First-principles data

Within PBE, K2NiF4-type Sr$_{2}$TiO$_{4}$ is found to have a cell volume of 195.6 Å³ and a number of atoms in the cell of 14.
hexagonal LiPdGe [#194] was studied in r2SCAN, where its cell volume V (6 atoms) equals 88.08 Å³ and its volume per atom equals 14.68 Å³.
Within SevenNet-l3i5 (machine-learned potential), Ga3AlO6 [Cm] is found to have a cell volume of 211.3 Å³, a number of atoms in the cell of 20 and a volume per atom of 10.56 Å³.
Within r2SCAN, orthorhombic BaMgAuSi$_{2}$ [#22] is found to have a volume of the conventional unit cell (20 atoms) of 438.9 Å³.
rhombohedral MgIn$_{2}$HfO$_{6}$ [#146] was studied in r2SCAN, where its cell volume (hexagonal axes, 30 atoms) equals 362.5 Å³.
cubic Re$_{3}$Si [#223] was studied in LAK, where its unit cell volume (8 atoms) equals 115.1 Å³.
tetragonal Hf$_{2}$Si$_{2}$SeS [#99] was studied in PBEsol, where its cell volume (6 atoms) equals 101.7 Å³.
Within PBEsol, trigonal Sc$_{3}$AlO$_{6}$ [#164] is found to have a conventional cell volume (10 atoms) of 115.8 Å³.